DFT results

[r2SCAN meta-GGA] Ti2MnNiRh2Al2 (space group P-4m2): energy above the hull (EAH) = 0.0 meV atom⁻¹, E_coh = 5.19 eV atom⁻¹, density of states at the Fermi level = 0.36 per eV per atom, Sommerfeld constant without mass enhancement = 6.80 mJ/(mol K²), crystallographic density Dx = 7.35 g/cm^3